DFT results

compound	symmetry	system	method	remark	result
NpSe₄Cl₆	P-1, triclinic	-	r2SCAN+rVV10	-	net moment 0.3 μB/atom
Ag7Ga2	P-31m	-	r²SCAN	-	plasma frequency 7.26 eV; rms Fermi velocity 11.2 ×10⁵ m/s; resistivity times mean free path 11.0 ×10⁻¹⁶ Ω m²; lowest plasma frequency 7.04 eV; highest plasma frequency 7.66 eV; resistivity times mean free path along best axis 11.0 ×10⁻¹⁶ Ω m²
AuGeP	C2, monoclinic	300 K	r²SCAN	-	lattice thermal conductivity (a) 21 W/(m K); lattice thermal conductivity (b) 30 W/(m K); lattice thermal conductivity (c) 32 W/(m K)
CoAl3	P63/mmc	-	HSE	-	computed band gap 0.0 eV
Ag13In3	Amm2	-1% uniaxial strain along [100]	r²SCAN	-	density of states within about 0.4 eV of the Fermi level 0.285 states/eV per atom; energy relative to the unstrained cell 0.276 meV/atom; uniaxial stress, positive in tension -0.483 GPa
Nb₂CP	P6₃/mmc, hexagonal	-	r²SCAN	-	reflectance (450 nm) 47 %; reflectance (550 nm) 49 %; reflectance (633 nm) 53 %; reflectance (650 nm) 54 %
BaIrNiAg	R3m, rhombohedral	-	r²SCAN	-	density 9.134 g/cm³; mean distance to the nearest neighbour 2.720 Å; lattice constant a 4.333 Å; lattice constant c 16.64 Å; mean distance from the Ag site to its 6 nearest neighbours 2.657 Å
BaSr2Au	Cmcm	-	r2SCAN+rVV10	-	cohesive energy 2.87 eV/atom; density 4.96 g/cm³; formation energy with spin-orbit coupling -0.398 eV/atom
Au₄SnSiBi₄	Pm, monoclinic	(001) biaxial strain, ε = +1.5%	HSE	-	density of states within about 0.2 eV of the Fermi level 0.307 states/eV per atom; mean in-plane stress, positive in tension 0.619 GPa
SrIrCu₂	R3m, rhombohedral	-	r²SCAN	-	permittivity at 633 nm (ε1) 0.86; permittivity at 633 nm (ε2) 15
V2WMo	F-43m	(311) surface	r²SCAN	-	surface energy 3.4 J/m2
PrCo₂Al₈	Pbam, orthorhombic	-	r²SCAN	-	electrons per atom (filled shells, Pr 5d) 2.5; band centre from the Fermi level (filled shells, Pr 5d) -2.92 eV; electrons per atom (filled shells, Co 3d) 8.1; band centre from the Fermi level (filled shells, Co 3d) -2.17 eV; electrons per atom (filled shells, Al 3p) 2.1; band centre from the Fermi level (filled shells, Al 3p) -3.99 eV
TiCo₄Ni₄	I4/mmm, tetragonal	-	GGA-PBEsol	-	density of states within about 0.4 eV of the Fermi level 1.150 states/eV per atom; spin polarisation near the Fermi level -54.87 %; largest spin moment on one atom 1.373 μB; energy of mixing from TiNi8 and TiCo8 in the I4/mmm structure 18.72 meV/atom
Fe₂IrGe	F-43m, cubic	-	r²SCAN	-	plasma frequency 5.56 eV; rms Fermi velocity 5.27 ×10⁵ m/s; resistivity times mean free path 10.4 ×10⁻¹⁶ Ω m²; spin polarisation of current 74 %
LaSc₂Rh₉(100) slab	C2/m, monoclinic	film thickness 4.2 Å	WC	doubtful: it includes the strain energy of another functional's geometry	surface energy 2.2 J/m2
Fr₄K₂I₅Br	C2/m, monoclinic	-	r²SCAN	-	energy of formation -1.9 eV/atom
spinel MgSc₂Te₄	-	-	r2SCAN+rVV10	-	highest phonon frequency 276 cm-1; highest longitudinal phonon frequency at gamma 276 cm-1; mean phonon frequency 140 cm-1; Debye temperature of the mean phonon frequency 269 K; widest phonon gap 17 cm-1; zero point energy 26.1 meV/atom
RhSbS	Pbca	121Sb Mössbauer spectrum	r²SCAN	-	isomer shift against InSb (Sb) -0.20 mm/s; quadrupole coupling (Sb) -16.05 mm/s; field gradient Vzz (Sb) 36.6 ×10²¹ V/m²; field gradient's asymmetry (Sb) 0.10
TiCuGeAs	P4/nmm, tetragonal	-	r²SCAN	-	resistivity times mean free path along worst axis 57.1 ×10⁻¹⁶ Ω m²
KNa3Br4	Cmmm	-	HSE	-	computed band gap 5.4 eV
YSb₂	Cmce, orthorhombic	-	r2SCAN+rVV10	-	wavelength (dip in reflectance) 470 nm; reflectance (dip in reflectance) 42 %
Ag₂HgICl₃	Cm, monoclinic	-	r2SCAN+rVV10	-	field gradient Vzz (I) 55.5 ×10²¹ V/m²; field gradient's asymmetry (I) 0.45; quadrupole coupling size (I) 923 MHz; highest NQR line (I) 267 MHz
Sr2Hf3O8	C2/m	-	r²SCAN	-	electronic permittivity 3.53; ionic permittivity 10.7; refractive index 1.88; birefringence 0.168; reflectance below the gap 0.093; electronic polarisability 21.5 Å³ per formula unit
NaNS₂O₄F₂	P2₁/c, monoclinic	-	r²SCAN	-	field gradient Vzz (Na) 0.49 ×10²¹ V/m²; field gradient's asymmetry (Na) 0.95; quadrupole coupling size (Na) 1.22 MHz; highest NQR line (Na) 0.698 MHz; field gradient Vzz (N) 9.18 ×10²¹ V/m²; field gradient's asymmetry (N) 0.62
FePd₃	Pmmn, orthorhombic	-	r²SCAN	-	field gradient Vzz (Fe) -1.45 ×10²¹ V/m²; field gradient's asymmetry (Fe) 0.88
CeYTh₂Se₄	P2/m, monoclinic	-	r2SCAN+rVV10	-	volume 26 Å³/atom
Ca₃Ta₂O₈	I4₁/a, tetragonal	-	HSE	-	energy of formation -3.1 eV/atom
Na3AgO2	Ibam	Sr on Ag's site	HSE	-	transition level above valence band (+1/0) 2.08 eV; transition level below conduction band (+1/0) 0.20 eV
triclinic CaGe₂O₅	-	lanthanum at the calcium position, at the chemical potential limit most favorable to the defect	r2SCAN with HSE06 band edges	further charges may be stable	formation energy with Fermi level in mid gap -0.45 eV
NiAs-type SnCu	-	silver at the tin position, 1-in-16 replacement	HSE	-	density of states within about 0.4 eV of the Fermi level 0.269 states/eV per atom
Cu₁₀Fe₂Sb₄S₁₃	I-42m, tetragonal	-	r²SCAN	-	Neel temperature 206 K; mean field temperature 285 K; magnon bandwidth 62 meV; fastest magnon speed 14 km/s; slowest magnon speed 10 km/s
Cr3N2	C2/m	-	r²SCAN	-	resistivity times mean free path along worst axis 105 ×10⁻¹⁶ Ω m²